First-principles data

Compound	Space group	Case	Functional	Remark	Defect formation enthalpy with the Fermi energy at midgap [eV]
diamond cubic silicon	-	substitutional iridium (Ir_Si), at the chemical potential limit most favorable to the defect	r2SCAN with HSE06 band edges	-	2.17
tetragonal Tb₂Ti₂O₅S₂	I4/mmm, No. 139	magnesium-for-terbium substitution (Mg_Tb), at the chemical potential limit most favorable to the defect	r2SCAN with HSE06 band edges	further charges may be stable	1.29
Mg8B5N10I	Imma	Be on B's site, site 8h at 0 0.11 0.1, in the growth that favours it most	r2SCAN with HSE06 band edges	further charges may be stable	2.14
monoclinic Li₄Ca₂MgSi₂N₆	C2/m, No. 12	aluminum-for-magnesium substitution (Al_Mg), at the chemical potential limit most favorable to the defect	r2SCAN with HSE06 band edges	-	1.30
Zn8TeSe7	F-43m	Se on Te's site, in the growth that favours it most	r2SCAN with HSE06 band edges	Its formation energy is below zero at every Fermi level, so either the crystal takes up this defect in bulk, or a competing phase that would limit it isn't listed	-0.25
hexagonal monosodium phosphoramidate (NaPO₃NH₃)	P6₃, No. 173	carbon-for-nitrogen substitution (C_N), in equilibrium with the host's decomposition products	r2SCAN with HSE06 band edges	-	1.46
Zr3SiO8	I-42m	N on O's site, site 8i at 0.2 0.2 0.42, in the growth that favours it most	r2SCAN with HSE06 band edges	-	1.41
monoclinic Cs₂ZnAt₄	P2₁/m, No. 11	astatine vacancy defect (v_At), Wyckoff 4f, x = 0.45, y = 0.51, z = 0.71, most favourable chemical potentials for this defect	r2SCAN+rVV10 with HSE06 band edges	-	0.93